Task: estimate the r²SCAN+rVV10 result for a Sb(0001) coating on wurtzite-type BeO(101̄0) (remark: this method failed a lab check: a work of adhesion's change between two substrates).
Answer: work of separation 0.280 J/m², work of adhesion (at most twice the metal's surface energy) 0.282 J/m² and contact angle 93.6 degrees

Task: estimate the r²SCAN+rVV10 result for Ag₃Sn(100) [Pmmn] on an InP(110) [F4̄3m] substrate (remark: this method failed a lab check: work of separation).
Answer: work of separation 1.00 J/m²

Task: estimate the r²SCAN+rVV10 result for HoAs(100) [Fm3̄m] on a WN(101̄0) [P6̄m2] substrate.
Answer: work of separation 0.85 J/m², shortest distance across 2.52 Å and contact potential -1.05 eV

Task: estimate the r²SCAN+rVV10 result for I4/m Nb5Se4(110) on Fm-3m TiN(100).
Answer: work of separation 1.00 J/m², shortest distance across 2.30 Å and contact potential 1.00 eV

Q: What does r²SCAN+rVV10 give for WSe₂(0001) [P6₃/mmc] on a CdSe(0001)A [P6₃mc] substrate?
A: The work of separation is 0.328 J/m², the shortest distance across is 3.28 Å and the interface dipole is -0.316 eV.

Q: What does r²SCAN+rVV10 give for RbHoS₂(0001) [R3̄m] on an InPO₄(010) [Cmcm] substrate?
A: The work of separation is 0.527 J/m², the shortest distance across is 2.83 Å and the interface dipole is -4.00 eV.

Q: What does r²SCAN+rVV10 give for a Nb(110) coating on fluorite-type SrF₂(110) (remark: this method failed a lab check: a work of adhesion's change between two substrates)?
A: The work of separation is 0.720 J/m², the work of adhesion (at most twice the metal's surface energy) is 0.716 J/m² and the contact angle is 135 degrees.

Q: What does r²SCAN+rVV10 give for CdSe(100) [F4̄3m] on a CuAlTe₂(001) [I4̄2d] substrate, fit 2?
A: The work of separation is 1.79 J/m², the shortest distance across is 2.42 Å and the interface dipole is 0.17 eV.

Task: estimate the r²SCAN+rVV10 result for BiTaO₄(010) [Pnna] on a SnO₂(101) [P4₂/mnm] substrate.
Answer: work of separation 1.04 J/m², shortest distance across 2.18 Å and interface dipole -2.70 eV

Task: estimate the r²SCAN+rVV10 result for HfS₂(0001) [P3̄m1] on a Nb₂O₅(001) [C2/c] substrate.
Answer: work of separation 0.223 J/m², shortest distance across 2.19 Å and interface dipole 0.136 eV

Q: What does r²SCAN+rVV10 give for I41/amd ScPO4(110) on C2/c Nb2O5(100), fit 2?
A: The work of separation is 0.676 J/m², the shortest distance across is 2.17 Å and the interface dipole is -0.0389 eV.

Q: What does r²SCAN+rVV10 give for RbCaF₃(110) [Pm3̄m] on a BP(110) [F4̄3m] substrate?
A: The work of separation is 0.97 J/m², the shortest distance across is 1.48 Å and the interface dipole is -2.48 eV.

Q: What does r²SCAN+rVV10 give for bilayer NbFeTe₂ (remark: this method failed a lab check: work of separation)?
A: The work of separation is 0.354 J/m².

Q: What does r²SCAN+rVV10 give for V₂B₃(010) [Cmcm] on a ZnCl₂(010) [Pna2₁] substrate (remark: this method failed a lab check: work of separation)?
A: The work of separation is 1.55 J/m².

Q: What does r²SCAN+rVV10 give for SrS₂(001) [I4/mcm] on a MoTe₂(0001) [P6₃/mmc] substrate?
A: The work of separation is 0.258 J/m², the shortest distance across is 3.46 Å and the interface dipole is 0.184 eV.

Q: What does r²SCAN+rVV10 give for a Pt(001) coating on matlockite-type BiOCl(001) (remark: this method failed a lab check: a work of adhesion's change between two substrates)?
A: The work of separation is 0.55 J/m², the work of adhesion (at most twice the metal's surface energy) is 0.55 J/m² and the contact angle is 141 degrees.

Q: What does r²SCAN+rVV10 give for Pm-3m HfRu(110) on C2/m Nb6C5(110)?
A: The work of separation is 3.68 J/m², the shortest distance across is 2.09 Å and the contact potential is 1.07 eV.

Q: What does r²SCAN+rVV10 give for InP(110) [F4̄3m] on a KAuO₂(010) [Pmmm] substrate, fit 2?
A: The work of separation is 0.257 J/m², the shortest distance across is 3.12 Å and the interface dipole is 1.16 eV.

Q: What does r²SCAN+rVV10 give for Pd₃S(001) [Cmcm] on an Ir(110) [Fm3̄m] substrate, fit 3?
A: The work of separation is 3.74 J/m², the shortest distance across is 2.32 Å and the contact potential is -0.104 eV.

Q: What does r²SCAN+rVV10 give for Cm ScAl3N4(010) [wurtzite (11-20)] on P63/mmc Al5C3N(0001)?
A: The work of separation is 1.49 J/m², the shortest distance across is 1.90 Å and the interface dipole is 0.126 eV.

Task: estimate the r²SCAN+rVV10 result for a Ca(001) coating on C(111) (diamond type) (remark: this method failed its lab check).
Answer: work of separation 1.47 J/m², work of adhesion (at most twice the metal's surface energy) 1.10 J/m² and contact angle 0 degrees

Q: What does r²SCAN+rVV10 give for In(101) [I4/mmm] on a ZrSiO₄(100) [I4₁/amd] substrate (remark: this method failed a lab check: work of separation)?
A: The work of separation is 0.54 J/m².

Q: What does r²SCAN+rVV10 give for Fe(110) [Im3̄m] on an YZn(110) [Pm3̄m] substrate?
A: The work of separation is 3.21 J/m², the shortest distance across is 2.55 Å and the contact potential is 1.11 eV.

Task: estimate the r²SCAN+rVV10 result for a W(110) coating on TiSi₂(001) (C54 type) (remark: this method failed its lab check).
Answer: work of separation 4.90 J/m², work of adhesion (at most twice the metal's surface energy) 4.90 J/m² and contact angle 75 degrees

Task: estimate the r²SCAN+rVV10 result for Au(111) [Fm3̄m] on a SnO₂(110) [P4₂/mnm] substrate, fit 4 (remark: this method failed a lab check: work of separation).
Answer: work of separation 1.02 J/m²

Q: What does r²SCAN+rVV10 give for I-42d CdGeAs2(110) on P63/mmc WS2(0001)?
A: The work of separation is 0.25 J/m², the shortest distance across is 3.18 Å and the interface dipole is -0.04 eV.

Q: What does r²SCAN+rVV10 give for CuSe₂(010) [Pnnm] on an YN(100) [Fm3̄m] substrate (remark: this method failed a lab check: work of separation)?
A: The work of separation is 0.66 J/m².

Q: What does r²SCAN+rVV10 give for TiC(100) [Fm3̄m] on a CaCN₂(011̄2) [R3̄m] substrate (remark: this method failed a lab check: work of separation)?
A: The work of separation is 0.725 J/m².

Q: What does r²SCAN+rVV10 give for CdF₂(111) [Fm3̄m] on a Xe(111) [Fm3̄m] substrate?
A: The work of separation is 0.181 J/m², the shortest distance across is 3.29 Å and the interface dipole is 0.221 eV.

Task: estimate the r²SCAN+rVV10 result for bilayer AlSiTe₃ (remark: this method failed a lab check: work of separation).
Answer: work of separation 0.250 J/m²

Task: estimate the r²SCAN+rVV10 result for F-43m InP(110) on Fd-3m Gd2Ti2O7(110).
Answer: work of separation 0.304 J/m², shortest distance across 1.65 Å and interface dipole 1.21 eV

Task: estimate the r²SCAN+rVV10 result for Ho₂O₂Se(0001) [P3̄m1] on a CaHCl(001) [P4/nmm] substrate, fit 2.
Answer: work of separation 0.266 J/m², shortest distance across 3.12 Å and interface dipole 0.263 eV